Computed values

BaIrAl₃ (Pm3̄m) / r2SCAN meta-GGA / unit cell volume (Z = 1): 113.0 Å³ / volume per atom: 22.59 Å³
stannite Cu₂ZnGeS₄ (I4̄2m) / r2SCAN meta-GGA / unit cell volume: 296.3 Å³ / number of formula units Z: 2
Cd₃S₂Se (Cc) / PET-MAD-S 1.6 (machine-learned potential) / unit cell volume (24 atoms): 634.6 Å³
Ag3ZnAl6 (P-3m1) / r2SCAN meta-GGA / unit cell volume (Z = 1): 162.2 Å³ / volume per atom: 16.22 Å³
Mo2CoNi (I4/mmm) / r2SCAN meta-GGA / unit cell volume (8 atoms): 103.7 Å³
LaGdV₂O₆ (P4/mmm) / DFT (PBE) (remark: not the ground state) / unit cell volume: 116.1 Å³ / number of formula units Z: 1 / volume per atom: 11.61 Å³
trirutile CoSb₂O₆ / RPBE / unit cell volume: 216.9 Å³ / number of atoms in the cell: 18 / volume per atom: 12.05 Å³
MnTcBr₄Cl₂ (C2) / r²SCAN+U / unit cell volume (16 atoms): 460.3 Å³
In₅P₂AsSb₂ (I4̄m2) / PET-MAD-S 1.6 (machine-learned potential) / unit cell volume (20 atoms): 594.3 Å³
RhPd (I4₁/amd) / r2SCAN meta-GGA / unit cell volume (Z = 4): 114.2 Å³
FeCoSi (Immm) / r2SCAN meta-GGA / unit cell volume: 256.1 Å³ / number of formula units Z: 8
MgNi (Pm3̄m) / r2SCAN meta-GGA / unit cell volume (2 atoms): 27.44 Å³
YCd3 (Cmcm) / r2SCAN meta-GGA / unit cell volume (Z = 4): 373.4 Å³ / volume per atom: 23.34 Å³
Ba2Mg3Al (R-3m) / mBEEF / unit cell volume (hexagonal axes): 565.5 Å³ / number of atoms in the cell: 18
GdPd₂Si₂ (I4/mmm) / HSE03 / unit cell volume (10 atoms): 172.0 Å³
Mo3Au (Pm-3n) / MACE-MPA-0 (machine-learned potential) / unit cell volume (Z = 2): 127.8 Å³ / volume per atom: 15.97 Å³
Ta₂PtAl₅ (P4/mmm) / EAM (force field) (remark: doubtful: it relaxed to a cell whose proportions differ from the given one's by over 8%) / unit cell volume (Z = 1): 133.9 Å³ / volume per atom: 16.73 Å³
Ca₂CdAs₂ (Cmc2₁) / DFT (PBE) / unit cell volume (20 atoms): 517.6 Å³ / volume per atom: 25.88 Å³
CS2 (R-3m) / rVV10 / unit cell volume (hexagonal axes, 9 atoms): 225.9 Å³
SnO₂ (P3₁21) / MACE-MPA-0 (machine-learned potential) / unit cell volume: 174.2 Å³ / number of formula units Z: 3
SmS₂ (P2₁/c) / DFT (PBEsol) / unit cell volume (12 atoms): 242.6 Å³
Cd₂Zn₂PSe₂Br (P222₁) / r²SCANh / unit cell volume: 413.6 Å³ / number of formula units Z: 2
CaNiIn2 (Cmcm) / r2SCAN meta-GGA / unit cell volume: 341.0 Å³ / number of formula units Z: 4
tetragonal ThAs₂ / r2SCAN meta-GGA / unit cell volume (Z = 2): 145.3 Å³